Calculated properties

With r²SCAN, we obtain for monoclinic PaMnO5 (space group #15) a μ_0M_s of 0.26 T and a degree of spin polarisation at the Fermi energy of 99 %.
With r2SCAN+rVV10, we obtain for In(101) (I4/mmm) deposited on HoRh(110) (Pm-3m) a W_sep of 2.00 J/m², a shortest film–substrate distance of 2.64 Å and a contact potential difference of 0.251 eV.
With r2SCAN + SOC, we obtain for BaP2 (space group P21/c) (remark: The undoped crystal's own electrons and holes change the coefficient by 10 μV/K or more up to 10¹⁸ per cm³ at 600 K and up to 10¹⁹ at 900 K, and the second set's often at heavier doping and lower temperature too. Those values hang on the gap, and on giving electrons and holes the same relaxation time. r2SCAN usually makes a gap too narrow. HSE06 gives these bands a gap of 1.12 eV) an intrinsic thermopower at 600 K of -248 μV K⁻¹ and an intrinsic thermopower at 900 K of -179 μV K⁻¹.
Calculations on tetragonal AlInCu2Te4 (space group #82) with DD-RSH-CAM with spin-orbit coupling yield a calculated energy by which the lowest direct gap exceeds the band gap with the DD-RSH-CAM functional of 0.00 eV.
Calculations on orthorhombic Al6NP5 (space group #25) with GFN1-xTB (tight binding) yield a Debye temperature ΘD from the average sound velocity of 492.0 K.
Calculations on the (010) surface of LaFe2Al8 (space group Pbam) (ending in Al over LaAl, Al, Al, Al, Fe, Fe, Al and 3 Al) with r²SCAN yield a work function Φ of 3.8 eV.
Calculations on a Si_O center in C-type Y2O3 with r2SCAN with HSE06 band edges yield a transition level (4+/3+) above Ev of 3.25 eV, a transition level (4+/3+) below Ec of 2.40 eV, a transition level (0/2-) above Ev of 4.81 eV and a transition level (0/2-) below Ec of 0.85 eV.
With GGA-PBEsol, we obtain for tetragonal ZnAgAsSe4 (space group #82) (remark: doubtful) an average high-frequency dielectric constant of 13.73 and a directionally averaged long-wavelength refractive index of 3.705.
Calculations on gillespite II (FeBaSi4O10) with r2SCAN+U yield an rms vibrational amplitude of barium along a single axis at T = 0 K of 0.042 Å, an rms vibrational amplitude of iron along a single axis at T = 0 K of 0.044 Å, an rms vibrational amplitude of silicon along a single axis at T = 0 K of 0.042 Å and an rms vibrational amplitude of oxygen along a single axis at T = 0 K of 0.064 Å.
Calculations on LiCa2Mg2AlN4 (space group P21/c) with r2SCAN+U ΔSCF, scaled to measurement yield an estimated lowest 4f→5d absorption energy of Ce³⁺ of 1.83 eV.
With HSE, we obtain for an Au_i center in cubic Au3Y3Sb4 (space group #220) a donor level (1+/0) above Ev of 0.97 eV and a donor level (1+/0) below Ec of 0.00 eV.
With r²SCAN, we obtain for monoclinic Zr2Ta2S6TeSe (space group #8) a density of 5.480 g cm⁻³, an average nearest-neighbour interatomic distance of 2.528 Å, a length of lattice vector a of 12.42 Å, a b-axis lattice constant of 7.146 Å, a cell parameter along the c axis of 8.917 Å and a conventional unit cell angle β of 133.8 °.
Calculations on Y3Pt2AuZn3 (space group P-62m) with r²SCAN yield an ωp of 4.08 eV, a r.m.s. Fermi speed of 4.47 ×10⁵ m/s, an interconnect figure of merit ρλ of 14.3 ×10⁻¹⁶ Ω m², a lowest Drude plasma frequency of 3.24 eV, a max. plasma freq. of 5.38 eV and a product of resistivity and electron mean free path along the most favourable axis of 8.68 ×10⁻¹⁶ Ω m².
Calculations on monoclinic CsAs3O8 (space group #15) (300 K) with r²SCAN yield a cubic-to-harmonic force ratio in percent at classical thermal displacements of 13, a percent of heat-carrying phonon scattering due to four-phonon processes of 14 and a coherence contribution to lattice thermal conductivity in percent of 11.
With SG4, we obtain for CsIF (space group I4/mmm) an E_form of -1.8 eV per atom.
Calculations on hexagonal Au4PtSr (space group #187) (at the lattice parameters of SrPtCu4) with LDA yield a density of states N(E) averaged over approximately EF ± 0.2 eV of 0.178 states/eV per atom.